## Sb₆Te₂Se in P3̄m1, no. 164, temperature: 300
Boltzmann equation in r2SCAN+rVV10 results
mode-averaged phonon linewidth normalized by frequency at 300 K in r2SCAN with van der Waals corrections: 1.9 %
coherence fraction κC/(κP + κC) at 300 K from r2SCAN BTE calculations: 2.66 %

## Sn₁₉Zn₄Ba₄ in I4̄3m, no. 217, temperature: 300
Boltzmann equation in r2SCAN+rVV10 results
mode-averaged phonon linewidth normalized by frequency at 300 K in r2SCAN with van der Waals corrections: 1.7 %